{"compound": "Ba₂SrGa₂As₄", "space_group": "#12", "system": "evaluated at temperature T = 300 K", "method": "r2SCAN+rVV10", "frequency below which heat is carried (50%) [cm-1]": 41, "frequency below which heat is carried (90%) [cm-1]": 96}
{"compound": "RbMnO₄", "space_group": "#62", "system": "hole transport", "method": "r2SCAN + SOC", "remark": "The holes are so heavy that they may hop rather than move in bands, which the calculation assumes", "Seebeck coefficient at 300 K (doping 1e+18 per cm³) [μV/K]": 752, "Seebeck coefficient at 300 K (doping 1e+19 per cm³) [μV/K]": 554, "Seebeck coefficient at 300 K (doping 1e+20 per cm³) [μV/K]": 356, "Seebeck coefficient at 300 K (doping 1e+21 per cm³) [μV/K]": 162}
{"compound": "Hf₄AuSb", "space_group": "#12", "method": "DFT (r2SCAN)", "electrons per atom (filled shells, Sb 5p)": 3.6, "band centre from the Fermi level (filled shells, Sb 5p) [eV]": -3.93}
{"compound": "Nb2Fe", "space_group": "I4/mmm", "method": "MS-B86bl", "volume [Å³/atom]": 15.7}
{"compound": "K₃RbMg₄Bi₄", "space_group": "#107", "method": "PBEsol0", "theoretical band gap [eV]": 1.54}
{"compound": "PaSe₂BrCl", "space_group": "#2", "method": "r2SCAN+rVV10", "field gradient Vzz (Br) [×10²¹ V/m²]": -11.3, "field gradient's asymmetry (Br)": 0.47, "quadrupole coupling size (Br) [MHz]": 84.1, "highest NQR line (Br) [MHz]": 43.6, "field gradient Vzz (Cl) [×10²¹ V/m²]": -4.43, "field gradient's asymmetry (Cl)": 0.97}
{"compound": "CsTl₄I₅", "space_group": "#71", "system": "(100) slab, 9.9-Å-thick slab", "method": "DFT (r2SCAN)", "surface energy [J/m2]": 0.13}
{"compound": "Ba₂TaOS₃", "space_group": "#71", "method": "DFT (r2SCAN)", "plasma frequency [eV]": 2.62, "rms Fermi velocity [×10⁵ m/s]": 5.75, "resistivity times mean free path [×10⁻¹⁶ Ω m²]": 41.7, "lowest plasma frequency [eV]": 0.58, "highest plasma frequency [eV]": 3.95, "resistivity times mean free path along best axis [×10⁻¹⁶ Ω m²]": 17.7}
{"compound": "EuAg₃Ga", "space_group": "#107", "method": "hybrid DFT (HSE06)", "remark": "doubtful: it relaxed to a cell whose proportions differ from the given one's by over 8%; without LO-TO splitting", "top optical phonon [cm-1]": 175}
{"compound": "Cu2Al2TeSe3", "space_group": "C2", "method": "DFT (r2SCAN)", "largest Pockels coefficient [pm/V]": 1.77, "largest n3r [pm/V]": 35.8, "largest n3r over the permittivity along the field [pm/V]": 3.81}
{"compound": "RePCl₉", "space_group": "#2", "method": "r2SCAN+rVV10", "gap slope with pressure [meV/GPa]": -49.2, "theoretical gap slope with log volume [eV]": 0.72, "theoretical least direct gap slope with log volume [eV]": 0.67, "log moment slope with log volume": 0.05, "hydrostatic bulk modulus [GPa]": 14.5}
{"compound": "LuRh3C", "space_group": "Pm-3m", "system": "electrons", "method": "HSE06 + SOC", "Seebeck coefficient at 300 K (doping 1e+18 per cm³) [μV/K]": -11, "Seebeck coefficient at 300 K (doping 1e+19 per cm³) [μV/K]": -11, "Seebeck coefficient at 300 K (doping 1e+20 per cm³) [μV/K]": -14, "Seebeck coefficient at 300 K (doping 1e+21 per cm³) [μV/K]": -15}